Formula & Symmetry & Case & Method & SC transition temperature (r2SCAN, electron-doped, 0.1 e⁻/atom) [K] & r2SCAN-based critical temperature for superconductivity in anisotropic theory under n-type doping of 0.1 electrons per atom [K] & Electron-phonon coupling strength calculated with r2SCAN for 0.1 added electrons per atom & r2SCAN logarithmically averaged phonon energy ħω_log with 0.1 added electrons per atom [meV] \\
\hline
orthorhombic Pb2SnO6 & No. 58 & carriers: electrons, per-atom: 0.1 & r²SCAN & 6.7 & 6.9 & 0.60 & 28.4 \\